First-principles data

formula, space group, method, remark, result
tetragonal Cu4CdSeI4, I-4m2, HSE06+D3, -, magnetic moment per formula unit 0.00 μB
NaCaPt2P2, P-6m2, DFT (PBEsol), -, net magnetic moment 0.00 μB per formula unit
hexagonal BaSn4, P6/mmm, DFT (r2SCAN), -, magnetic moment 0.00 μB/formula unit
triclinic GdGe17Si6O47F, P1, DFT (r2SCAN), the magnetic order is undecided, magnetic moment 7.00 μB per formula unit
monoclinic Sc5AsS5, C2/m, DFT (r2SCAN), -, total magnetic moment 0.00 μB per formula unit
Mg2Pt2Sn, P-3m1, DFT (r2SCAN), -, net magnetic moment 0.00 μB per formula unit
orthorhombic CrFe2AlGe2, Cmmm, DFT (r2SCAN), -, total spin moment 6.0 μB/formula unit
rhombohedral LiUO3, R-3c, DFT (PBEsol), another spin order may be lower, magnetic moment 1.0 μB/formula unit
cubic Y8WNi8Bi7, F-43m, DFT (r2SCAN), the magnetic order is undecided, total magnetic moment 0.97 μB/formula unit
orthorhombic BaAg2VSe4, I222, hybrid DFT (HSE06), another spin order may be lower, total magnetic moment 1.02 μB per formula unit
rhombohedral GdNaS2, R-3m, DFT (r2SCAN), other calculations of this phase find no net moment, total magnetization per formula unit 7.0 Bohr magnetons
cubic Cd2Re2O7, Fd-3m, DFT (PBE), other calculations of this phase find no net moment, total magnetization per formula unit 1.09 Bohr magnetons
triclinic Y2Bi12PtRuO24, P-1, DFT (r2SCAN), the magnetic order is undecided, magnetic moment 2.0 μB/formula unit
monoclinic MnFeS3, P2_1/m, hybrid DFT (HSE06), other calculations of this phase find no net moment, total magnetic moment 5.07 μB/formula unit
D03 Fe3Ga, Fm-3m, PBE+D3, -, net moment per formula unit 6.0 μB
triclinic Mo5WFe2S8, P1, DFT (PBEsol), another spin order may be lower, total magnetization per formula unit 6.88 Bohr magnetons
hexagonal LiNiN, P-6m2, DFT (PBEsol), -, total magnetic moment 0.00 μB per formula unit
cubic NaLi3O2, Ia-3, DFT (r2SCAN), -, magnetic moment 0.00 μB/formula unit
Sr16Al24O48Se3Br, F-43m, DFT (r2SCAN), -, net magnetic moment 0.00 μB/formula unit
hexagonal Bi2Ge3O9, P6_3/m, hybrid DFT (HSE06), -, net magnetic moment 0.00 μB per formula unit
Ta5Ir31Pd4, P-6m2, DFT (r2SCAN), -, total magnetic moment 0.00 μB per formula unit
monoclinic Bi2ZnPdO6, C2/c, DFT (r2SCAN), -, total magnetic moment per formula unit 0.00 μB
monoclinic AsCl9, C2/c, r²SCAN+D3, -, total spin moment per formula unit 0.00 μB
trigonal Co3Fe2Cl12, P-31m, r²SCAN+U, -, net magnetic moment 1.00 μB per formula unit
PdNi4, I4/m, DFT (r2SCAN), -, total magnetic moment per formula unit 3.35 μB
Er2Ru3AuSn2, P-4m2, DFT (PBEsol), another spin order may be lower, magnetic moment 5.57 μB/formula unit
Ca2MnCoO6, P4/mmm, DFT (LDA), another spin order may be lower, total spin moment 4.85 μB per formula unit
V12O29(O2), Pm, r²SCAN+U, -, magnetic moment 0.00 μB per formula unit
LaCu3Mo6As2S6, R-3, DFT (r2SCAN), -, total spin moment per formula unit 0.00 μB
monoclinic Na2Mg2Al(PO4)3, C2, DFT (r2SCAN), -, magnetic moment 0.00 μB/formula unit
rhombohedral NaBa3CuTe4, R3m, DFT (r2SCAN), -, total spin moment 0.00 μB per formula unit
Ta2TiVO8, Cmmm, DFT (PBEsol), another spin order may be lower, total magnetic moment 2.69 μB/formula unit